CoNi12Cu3 (P4/mmm, No. 123) / PET-OMat-S (machine-learned potential) / unit-cell volume (Z = 1): 174.8 Å³
Re4IrC (Pmm2, No. 25) / DFT (r2SCAN) / conventional cell volume (Z = 2): 156.0 Å³ / volume per atom: 13.00 Å³